* tetragonal LiSr2BiO [P4/mmm]: r²SCAN shifted to the HSE06 gap refractive index in the long-wavelength limit 2.88, ε_∞ 8.31, n at 589 nm 3.20, long-wavelength refractive-index anisotropy 0.256, Δn(589 nm) 0.307, energy at which direct absorption first reaches 1 per micrometre 0.69 eV
* monoclinic MnSc3O7 [P21]: r²SCAN+U shifted to the HSE06 gap refractive index in the long-wavelength limit 2.53, ε_∞ 6.42, n at 589 nm 2.98, long-wavelength refractive-index anisotropy 0.522, Δn(589 nm) 1.100, energy at which direct absorption first reaches 1 per micrometre 1.81 eV
* monoclinic GdInCl6 [C2]: r²SCAN+rVV10 shifted to the HSE06 gap refractive index in the long-wavelength limit 1.79, ε_∞ 3.21, n at 589 nm 1.82, long-wavelength refractive-index anisotropy 0.033, Δn(589 nm) 0.036, ν_d 34
* rhombohedral HfH2Po [R3m]: r²SCAN shifted to the HSE06 gap + spin-orbit coupling refractive index in the long-wavelength limit 4.58, ε_∞ 20.9, n at 589 nm 3.45, long-wavelength refractive-index anisotropy 0.552, Δn(589 nm) 0.995, energy at which direct absorption first reaches 1 per micrometre 0.68 eV
* cubic LiCaRhH6 [F-43m]: r²SCAN shifted to the HSE06 gap refractive index in the long-wavelength limit 2.01, ε_∞ 4.05, n at 589 nm 2.07, ν_d 27, energy at which direct absorption first reaches 1 per micrometre 5.16 eV, calculated energy difference ΔE (absorption onset minus band gap) 1.09 eV
* triclinic NiCoO3 [P-1]: r²SCAN+U shifted to the HSE06 gap refractive index in the long-wavelength limit 2.98, ε_∞ 8.90, n at 589 nm 4.14, long-wavelength refractive-index anisotropy 0.343, Δn(589 nm) 1.217, energy at which direct absorption first reaches 1 per micrometre 2.09 eV
* C13H9AuCl3N [P-1]: r²SCAN+rVV10 shifted to the HSE06 gap refractive index in the long-wavelength limit 2.05, ε_∞ 4.18, n at 589 nm 2.21, long-wavelength refractive-index anisotropy 0.410, Δn(589 nm) 0.487, energy at which direct absorption first reaches 1 per micrometre 2.87 eV
* cubic perovskite CsEuCl3: r²SCAN+rVV10 shifted to the HSE06 gap refractive index in the long-wavelength limit 1.66, ε_∞ 2.75, n at 589 nm 1.70, ν_d 17, energy at which direct absorption first reaches 1 per micrometre 3.12 eV, calculated energy difference ΔE (absorption onset minus band gap) 0.19 eV